First-principles data

Calculations on YPdAg₄ (R3m, #160) with r2SCAN+SOC yield a unit cell volume (hexagonal axes, 18 atoms) of 339.8 Å³.
Calculations on FeAu3F7 (Cmmm) with DFT-PBEsol yield a cell volume V of 367.3 Å³, a number of formula units Z of 2 and a volume per atom of 16.69 Å³.
Calculations on CaHgNi4 (F-43m) with DFT (LDA) yield a volume of the unit cell of 320.8 Å³ and a number of formula units Z of 4.
Calculations on Ga₂Al₂NP₃ (Pm, #6) with GFN1-xTB (tight binding) yield a unit-cell volume (Z = 1) of 157.9 Å³.
Calculations on Ni₄PdCuSn₂ (R3̄m, #166) with PET-OMat-S (machine-learned potential) yield a volume of the conventional unit cell (hexagonal axes, 24 atoms) of 329.6 Å³.
Calculations on WCuSi2 (P4/nmm) with DFT-r2SCAN yield a unit cell volume of 1046 Å³, a number of formula units Z of 20 and a volume per atom of 13.08 Å³.
With DFT-PBEsol, we obtain for Sr₂HfSe₄ (I4/mmm, #139) a unit-cell volume of 400.2 Å³ and a number of atoms in the cell of 14.
Calculations on B1 CdO with r2SCAN+D3(BJ) yield a conventional cell volume (8 atoms) of 104.2 Å³.
Calculations on Ba2ScSbO6 (Fm-3m) with r2SCAN+rVV10 yield a conventional cell volume of 550.4 Å³, a number of formula units Z of 4 and a volume per atom of 13.76 Å³.
With PET-OMat-S (machine-learned potential), we obtain for Zr2CSi (Pmc21) a volume of the unit cell of 118.2 Å³ and a number of atoms in the cell of 8.
Calculations on SiSn (Pmma, #51) with PET-MAD-S 1.6 (machine-learned potential) yield a unit cell volume of 108.1 Å³ and a number of formula units Z of 2.
With DFT-r2SCAN, we obtain for NbNiPd (Pmmn, #59) a cell volume of 85.68 Å³ and a number of formula units Z of 2.
With r2SCANh, we obtain for La₁₁AgTa₄O₂₈ (P2/m, #10) a unit cell volume (Z = 1) of 646.4 Å³.
Calculations on ordered Ba₀.₅Sr₀.₅HfO₃ (P4/mmm, #123) with DFT-PBEsol yield a cell volume of 142.1 Å³ and a number of atoms in the cell of 10.
With r2SCAN+rVV10, we obtain for LiNpO4 (P21/c) a unit cell volume (Z = 2) of 153.4 Å³.
Calculations on thortveitite-type Mg₂P₂O₇ with DFT-PBEsol yield a unit cell volume of 234.8 Å³ and a number of formula units Z of 2.
Calculations on Rb₂CaF₂I₂ (I4/mmm, #139) with DFT-PBEsol yield a unit-cell volume (Z = 2) of 398.4 Å³ and a volume per atom of 28.46 Å³.
With DFT-r2SCAN, we obtain for NiCu₂AgAuAl₂ (P4/nmm, #129) a cell volume V (14 atoms) of 190.5 Å³.
Calculations on Hf4MoGa (P4/mcc) with DFT-r2SCAN yield a conventional cell volume of 239.3 Å³, a number of formula units Z of 2 and a volume per atom of 19.94 Å³.
Calculations on LiSrP (Pnma, #62) with DFT-r2SCAN yield a unit-cell volume (Z = 4) of 260.3 Å³ and a volume per atom of 21.69 Å³.
With r2SCAN+rVV10, we obtain for RbAuI₃ (C2/m, #12) a unit cell volume (20 atoms) of 795.0 Å³ and a volume per atom of 39.75 Å³.
Calculations on HfPtSi (P6̄2m, #189) with MACE-MPA-0 (machine-learned potential) yield a cell volume V (Z = 3) of 146.2 Å³ and a volume per atom of 16.25 Å³.
Calculations on Y2C electride (R-3m) with vdW-DF2 yield a cell volume (hexagonal axes, Z = 3) of 214.8 Å³.
With DFT-r2SCAN, we obtain for CdZn₂Ge₃As₂P₄ (Fdd2, #43) a unit cell volume (Z = 8) of 2070 Å³.
With DFT-r2SCAN, we obtain for Cu₃As₅TeO₁₈ (P321, #150) a volume of the unit cell of 279.2 Å³ and a number of formula units Z of 1.
With B3LYP, we obtain for Ca27SiC26Se9 (P3m1) a cell volume V (63 atoms) of 1252 Å³.
With MACE-MPA-0 (machine-learned potential), we obtain for Mn2Hg5 (P4/mbm) a volume of the conventional unit cell (14 atoms) of 308.5 Å³ and a volume per atom of 22.03 Å³.
Calculations on BC₂N (R3m, #160) with r2SCAN+rVV10 yield a unit-cell volume (hexagonal axes, 12 atoms) of 69.72 Å³.
Calculations on Zr2Si (P63/mmc) with DFT-r2SCAN yield a unit cell volume (Z = 2) of 113.7 Å³.
With PET-MAD-S 1.6 (machine-learned potential), we obtain for InBN₂ (P4̄m2, #115) a unit cell volume (4 atoms) of 39.78 Å³ and a volume per atom of 9.945 Å³.
With DFT-r2SCAN, we obtain for Zr₂CoNi (P2₁/m, #11) a cell volume (8 atoms) of 130.0 Å³.
Calculations on BaCd₂ (P6/mmm, #191) with optB88-vdW yield a cell volume of 96.76 Å³, a number of atoms in the cell of 3 and a volume per atom of 32.25 Å³.